{"formula": "Zn4STe3", "sg": "P-43m", "xc": "DFT-PBEsol", "cell volume (8 atoms) [Å³]": 204.4}
{"formula": "NaSr2AsI2", "sg": "P-3m1", "xc": "DFT-r2SCAN", "cell volume [Å³]": 212.5, "number of formula units Z": 1}
{"formula": "ZnZr2Ti", "sg": "P4/mmm", "xc": "WC", "cell volume [Å³]": 75.41, "number of formula units Z": 1, "volume per atom [Å³]": 18.85}
{"formula": "W3Cr", "sg": "Cmmm", "xc": "DFT-r2SCAN", "cell volume (8 atoms) [Å³]": 119.3, "volume per atom [Å³]": 14.91}
{"formula": "RuSn2", "sg": "I4/mcm", "xc": "DFT-HSE06", "cell volume [Å³]": 231.1, "number of atoms in the cell": 12}
{"formula": "In2Al3N5", "sg": "I-4m2", "xc": "DFT (LDA)", "cell volume [Å³]": 240.7, "number of formula units Z": 2}
{"formula": "Ga3Al2AsP3Sb", "sg": "C2", "xc": "GFN1-xTB (tight binding)", "cell volume [Å³]": 924.4, "number of atoms in the cell": 40}
{"formula": "YScPt2Sb2", "sg": "P-4m2", "xc": "DFT-PBEsol", "cell volume (Z = 1) [Å³]": 132.6}
{"formula": "Ag2Ir2O5", "sg": "Cmcm", "xc": "DFT-r2SCAN", "cell volume (Z = 4) [Å³]": 445.0}
{"formula": "Y2HfN3", "sg": "I4/mmm", "xc": "DFT-PBEsol", "cell volume [Å³]": 158.2, "number of formula units Z": 2}
{"formula": "ZrSe2", "sg": "P-3m1", "xc": "HSE06+D3", "cell volume [Å³]": 71.25, "number of atoms in the cell": 3}
{"formula": "SiS2", "sg": "P3_121", "xc": "DFT-PBEsol", "cell volume (9 atoms) [Å³]": 188.9}
{"formula": "SnF4", "sg": "I-43m", "xc": "r²SCAN+D3(BJ)", "remark": "doubtful: two programs disagree under rev-vdW-DF2", "cell volume (10 atoms) [Å³]": 127.2}
{"formula": "NaCrO2", "sg": "C2/m", "xc": "DFT-r2SCAN", "cell volume (Z = 2) [Å³]": 80.92, "volume per atom [Å³]": 10.11}
{"formula": "V2MoS5Te", "sg": "P3m1", "xc": "r²SCAN+D3(BJ)", "cell volume (9 atoms) [Å³]": 168.2}
{"formula": "BaSrCdSb2", "sg": "Cm", "xc": "DFT-PBEsol", "cell volume [Å³]": 693.7, "number of formula units Z": 4}
{"formula": "Zr2N", "sg": "I4_1/amd", "xc": "rev-vdW-DF2", "cell volume [Å³]": 195.3, "number of atoms in the cell": 12, "volume per atom [Å³]": 16.27}
{"formula": "Na2Pt3Ga", "sg": "R-3m", "xc": "DFT-r2SCAN", "cell volume (hexagonal axes) [Å³]": 312.3, "number of formula units Z": 3}
{"formula": "FeCoSn2Si2", "sg": "C2", "xc": "DFT-PBEsol", "cell volume (12 atoms) [Å³]": 178.2}
{"formula": "NiIn2", "sg": "I4/mcm", "xc": "SevenNet-0 (machine-learned potential)", "cell volume (Z = 4) [Å³]": 234.5, "volume per atom [Å³]": 19.54}
{"formula": "tetragonal CuMnAs", "xc": "DFT-PBE", "cell volume (Z = 2) [Å³]": 87.09}
{"formula": "trigonal Te", "sg": "P3_121", "xc": "DFT-r2SCAN", "cell volume [Å³]": 107.1, "number of atoms in the cell": 3}
{"formula": "FeIr2Al4", "sg": "P4_2/mmc", "xc": "DFT-r2SCAN", "cell volume [Å³]": 199.1, "number of atoms in the cell": 14, "volume per atom [Å³]": 14.22}
{"formula": "Cu2ZnSi", "sg": "Fm-3m", "xc": "DFT-r2SCAN", "cell volume (Z = 4) [Å³]": 200.2, "volume per atom [Å³]": 12.51}
{"formula": "Ba", "sg": "Fm-3m", "xc": "SevenNet-l3i5 (machine-learned potential)", "cell volume (4 atoms) [Å³]": 255.9, "volume per atom [Å³]": 63.98}
{"formula": "SrCd3O4", "sg": "Pm-3m", "xc": "DFT-PBEsol", "cell volume [Å³]": 110.6, "number of formula units Z": 1, "volume per atom [Å³]": 13.83}
{"formula": "Ca2Au3", "sg": "P-3m1", "xc": "MS1", "cell volume (5 atoms) [Å³]": 126.2, "volume per atom [Å³]": 25.24}
{"formula": "Ga2NP", "sg": "P3m1", "xc": "AM05", "cell volume [Å³]": 62.07, "number of formula units Z": 1, "volume per atom [Å³]": 15.52}
{"formula": "Ni4Mg3In5", "sg": "P-43m", "xc": "PET-OMat-S (machine-learned potential)", "cell volume [Å³]": 235.1, "number of formula units Z": 1, "volume per atom [Å³]": 19.59}
{"formula": "Zn3Al2SeS5", "sg": "Cm", "xc": "DFT-HSE06", "cell volume (22 atoms) [Å³]": 473.2}
{"formula": "Pt6GaSn", "sg": "P4/mmm", "xc": "DFT-PBE", "cell volume (Z = 1) [Å³]": 128.1}
{"formula": "Y6ZnGeN8", "sg": "P-42m", "xc": "vdW-DF2", "cell volume (Z = 1) [Å³]": 282.8, "volume per atom [Å³]": 17.67}